DFT results

| compound | space group | method | implicit (volume expansion) part of the temperature derivative of the energy gap at 300 K [meV/K] | zero-point lattice expansion (ZPLE) contribution to the band gap ZPR [meV] | band gap shift at 300 K due to zero-point and thermal lattice expansion [meV] |
|---|---|---|---|---|---|
| clinopyroxene MgGeO3 | C2/c | DFT-r2SCAN | -0.10 | -41 | -56 |